compound & space group & case & method & result \\
\hline
rhombohedral LiMg$_{4}$Pd$_{4}$GeSb$_{3}$ & R3m & - & r2SCAN+rVV10 & crystal density 6.58 g cm⁻³; ΔE vs. competing phases 27 meV/atom; cohesive energy (E$_{coh}$) 3.63 eV per atom; DOS(E$_{F}$) 0.37 per eV per atom \\
φ-AgIn$_{2}$ & - & +0.75% uniaxial strain along [001] & r²SCAN & crystal density 8.295 g cm⁻³; avg. NN distance r$_{NN}$ 2.937 Å; maximum first-shell Ag–neighbour separation r$_{max}$ 2.961 Å; mean lateral strain ε$_{lat}$ -0.202 % \\